SrPdGe3 in I4mm, #107
functional: DFT-r2SCAN
plasma energy: 5.2 eV
root mean square Fermi speed: 0.82 ×10⁶ m/s
states of both spins at Fermi level: 0.32 per eV per atom
electron phonon coupling lambda: 0.51
transport electron phonon coupling: 0.50
phonon energy below which half of the transport coupling lies: 13 meV

ScRhSi in Pnma
functional: DFT-r2SCAN
plasma energy: 2.7 eV
root mean square Fermi speed: 0.36 ×10⁶ m/s
coupling weighted logarithmic mean phonon energy: 21 meV
coupling weighted root mean square phonon energy: 26 meV
lambda times mean square phonon energy: 190 meV²
phonon energy below which half of lambda lies: 21 meV

WGe2 in I4/mmm, #139
functional: DFT-r2SCAN
plasma energy: 2.8 eV
root mean square Fermi speed: 0.52 ×10⁶ m/s
coupling weighted logarithmic mean phonon energy: 17 meV
coupling weighted root mean square phonon energy: 19 meV
lambda times mean square phonon energy: 73 meV²
phonon energy below which half of lambda lies: 16 meV

rock-salt ScBi
functional: PBEsol + SOC
plasma energy: 2.8 eV
root mean square Fermi speed: 0.59 ×10⁶ m/s
states of both spins at Fermi level: 0.23 per eV per atom
electron phonon coupling lambda: 0.14
transport electron phonon coupling: 0.15
phonon energy below which half of the transport coupling lies: 22 meV

hexagonal YPdAl in P-62m
functional: DFT-r2SCAN
plasma energy: 4.3 eV
root mean square Fermi speed: 0.45 ×10⁶ m/s
coupling weighted logarithmic mean phonon energy: 13 meV
coupling weighted root mean square phonon energy: 17 meV
lambda times mean square phonon energy: 150 meV²
phonon energy below which half of lambda lies: 14 meV

LiSmCu2P2 in P-3m1
functional: DFT-r2SCAN
plasma energy: 2.0 eV
root mean square Fermi speed: 0.63 ×10⁶ m/s
states of both spins at Fermi level: 0.06 per eV per atom
electron phonon coupling lambda: 0.12
transport electron phonon coupling: 0.13
phonon energy below which half of the transport coupling lies: 16 meV

RhHf2N2 in I4/mmm, #139
functional: DFT-r2SCAN
plasma energy (a): 6.3 eV
plasma energy (c): 2.3 eV

ScAlGe in Cmcm
functional: DFT-r2SCAN
plasma energy: 4.1 eV
root mean square Fermi speed: 0.59 ×10⁶ m/s
states of both spins at Fermi level: 0.32 per eV per atom
electron phonon coupling lambda: 0.33
transport electron phonon coupling: 0.32
phonon energy below which half of the transport coupling lies: 24 meV